Simulation summary

According to r²SCAN, orthorhombic Sc$_5$Ge$_2$Se$_2$ [Cmce, #64] has an average Bader volume of Sc of 12.3 Å^3, an average Bader volume of Ge of 28.1 Å^3 and an average Bader volume of Se of 30.2 Å^3.